A15 OsNb<sub>3</sub>
functional: SevenNet-l3i5 (machine-learned potential)
unit cell volume: 138.9 Å³
number of formula units Z: 2
volume per atom: 17.36 Å³

Mg4Co6O13 (space group Fmm2)
functional: PBE+U
volume of the conventional unit cell (92 atoms): 1242 Å³

Na3LiN12 (space group C2/m)
functional: PET-MAD-S 1.6 (machine-learned potential)
volume of the unit cell: 423.3 Å³
number of formula units Z: 2

Ni<sub>2</sub>RhSc<sub>3</sub>SiGe<sub>2</sub> (space group Amm2)
functional: DFT (r2SCAN)
unit cell volume (18 atoms): 278.5 Å³
volume per atom: 15.47 Å³

Sc11Zn4Al9 (space group Cmmm)
functional: DFT (r2SCAN)
unit cell volume: 901.9 Å³
number of atoms in the cell: 48

Pt<sub>7</sub>Zr (space group Fm-3m)
functional: MACE-MPA-0 (machine-learned potential)
unit cell volume: 520.8 Å³
number of formula units Z: 4

Pb<sub>4</sub>SSe<sub>2</sub>Te (space group Pmmm)
functional: DFT (LDA)
unit cell volume: 220.9 Å³
number of atoms in the cell: 8
volume per atom: 27.61 Å³

Al<sub>2</sub>Sr<sub>3</sub>O<sub>6</sub> (space group C2/c)
functional: DFT (r2SCAN)
unit cell volume: 617.3 Å³
number of formula units Z: 4

Ge<sub>5</sub>Si<sub>3</sub> (space group P3m1)
functional: PET-OMAD-S (machine-learned potential)
unit cell volume: 172.8 Å³
number of atoms in the cell: 8

InScAlN<sub>3</sub> (space group Imm2)
functional: PET-MAD-S 1.6 (machine-learned potential)
cell volume (Z = 2): 128.9 Å³
volume per atom: 10.75 Å³

Co<sub>3</sub>B (space group Pnma)
functional: PET-OMat-S (machine-learned potential)
conventional cell volume: 149.7 Å³
number of atoms in the cell: 16

WRbBr<sub>6</sub> (space group C2/c)
functional: r²SCAN+U+rVV10
unit cell volume (32 atoms): 986.9 Å³

AlN
functional: DFT (r2SCAN)
conventional cell volume: 41.52 Å³
number of formula units Z: 2

CsCl-type FeCo
functional: DFT-PBEsol
conventional cell volume (Z = 1): 21.95 Å³

Cs<sub>2</sub>GeTeS<sub>2</sub> (space group C2/m)
functional: r²SCAN+rVV10
cell volume: 881.0 Å³
number of atoms in the cell: 24

Zn3GeAl (space group P63mc)
functional: PET-OMat-S (machine-learned potential)
volume of the conventional unit cell: 164.0 Å³
number of formula units Z: 2

AlSc<sub>2</sub>N<sub>3</sub> (space group Cm)
functional: DFT-PBEsol
unit cell volume: 292.7 Å³
number of atoms in the cell: 24

AgNbTaCl<sub>12</sub> (space group P1)
functional: DFT (LDA)
cell volume V (Z = 1): 336.3 Å³

Al<sub>5</sub>Ga<sub>3</sub>N<sub>7</sub>Sb (space group P3m1)
functional: PET-MAD-S 1.6 (machine-learned potential)
unit-cell volume: 203.4 Å³
number of formula units Z: 1

Ge<sub>2</sub>AlTaO<sub>6</sub> (space group Pmm2)
functional: MACE-MPA-0 (machine-learned potential)
conventional cell volume (10 atoms): 122.7 Å³

Ni<sub>4</sub>Si (space group I4/m)
functional: DFT (r2SCAN)
volume of the unit cell (10 atoms): 104.1 Å³

OsSbP (space group P2<sub>1</sub>/c)
functional: r²SCAN+rVV10
unit cell volume (12 atoms): 214.6 Å³
volume per atom: 17.88 Å³

Al<sub>5</sub>PdY (space group P4/mmm)
functional: hybrid DFT (HSE06)
conventional cell volume (Z = 1): 127.3 Å³

V<sub>3</sub>Ta<sub>2</sub> (space group Fmmm)
functional: MACE-MPA-0 (machine-learned potential)
volume of the conventional unit cell (Z = 4): 311.8 Å³
volume per atom: 15.59 Å³